First-principles data

Q: What does DFT-PBEsol give for anatase titania (under biaxial strain of +1.5% in the (110) plane)?
A: The strain energy is 3.148 meV/atom and the mean biaxial stress (tension positive) is 3.136 GPa.

Task: estimate the DFT-PBE result for rhombohedral As1 K1 S2 (R-3m, No. 166).
Answer: wavenumber of the lowest-lying optical phonon at the Brillouin zone centre (negative if imaginary) 26.47 cm⁻¹

Q: What does DFT-PBE give for L10 PtZn?
A: The bulk resistivity × MFP, basal plane is 13.10 10⁻¹⁶ Ω m² and the ρ<sub>0</sub> × λ (∥ c) is 8.177 10⁻¹⁶ Ω m².

Q: What does r2SCAN+rVV10 give for orthorhombic potassium tantalum tungsten oxide (KTaWO<sub>6</sub>) (Ima2, No. 46)?
A: The formation energy from the elements is -2.70 eV atom⁻¹.

Task: estimate the DFT-r2SCAN result for monoclinic barium lead bismuth oxide (Ba<sub>4</sub>Pb<sub>3</sub>BiO<sub>12</sub>) (P2/m, No. 10).
Answer: volume 16.0 Å^3/atom

Q: What does GFN1-xTB (tight binding) give for monoclinic C1 Ge3 Si3 Sn1 (Cm, No. 8) (+1.5% strain along [010], no Poisson relaxation)?
A: The strain energy is 1.785 meV/atom and the applied uniaxial stress (σ > 0 for tension) is 1.990 GPa.

Q: What does derived from perturbation theory for the dielectric response (r2SCAN) give for orthorhombic I1 O2 Ta1 (Cmcm, No. 63)?
A: The highest principal index of refraction is 2.59 and the largest principal component of the Born dynamical charge on tantalum is 9.97 e.

Q: What does DFT-PBEsol give for Pt3Au (Pm-3m)?
A: The K<sub>0</sub> is 258 GPa.

Measurements on FeBO3 (R-3c) find an ordered moment of 4.7 μB (for Fe, 77 K).
Q: What does revPBE give for calcite-type FeBO3 (R-3c)?
A: The maximum spin magnetic moment on a single atom is 3.768 μB.

Task: estimate the HSE06@PBE result for orthorhombic Cl2 Li5 P1 S4 (Amm2, No. 38) (under biaxial strain of +1% in the (001) plane).
Answer: calculated bandgap energy 3.94 eV

In the lab, Pb2O3 (P21/c) shows a density of 10.05 g/cm³ (monoclinic).
Q: What does DFT-r2SCAN give for monoclinic dilead trioxide (P2<sub>1</sub>/c, No. 14)?
A: The mass density is 9.82 g/cm3, the decomposition energy (negative if stable) is 9 meV/atom and the energy of cohesion is 3.93 eV atom⁻¹.

Q: What does DFT-r2SCAN give for Rb2MnS6 (R-3)?
A: The formation energy from the elements is -0.77 eV atom⁻¹.